PET-OMat-S (machine-learned potential) predicts that KAsF6 [R-3] has a unit cell volume (hexagonal axes) of 367.6 Å³ and a number of atoms in the cell of 24.
r²SCAN+D3(BJ) predicts that Zn2PH [P-6m2] has a unit cell volume of 62.83 Å³ and a number of formula units Z of 1.